Computed values

## BaZnGa3 (I-4m2)
HSE results
unit-cell volume: 223.4 Å³
number of atoms in the cell: 10

## Cu3Pt2Ni (#47)
HSE results
remark: doubtful
unit-cell volume: 78.72 Å³
number of formula units Z: 1